Simulation summary

HSE06 gives HfVO₄ (space group C2/m) a volume of the unit cell (Z = 4) of 310.6 Å³ and a volume per atom of 12.94 Å³.

PBEsol gives Cu2AgAsS4 (space group C2) a conventional cell volume (Z = 2) of 305.3 Å³.

PBEsol predicts that Hf₂CN (space group R3̄m) has a volume of the unit cell (hexagonal axes, 12 atoms) of 142.1 Å³.

TM predicts that Sc₄CS₃ (space group Cmmm) has a unit cell volume of 262.5 Å³ and a number of atoms in the cell of 16.